crystal & space group & method & absolute value of the spin moment μS at the Mn site (SOC included) [μB] & total spin magnetic moment with spin-orbit coupling [μB per formula unit] \\
\hline
lanthanum manganese gold germanide (LaMnAuGe2) & I-4m2, #119 & r²SCAN & 3.92 & 4.15 \\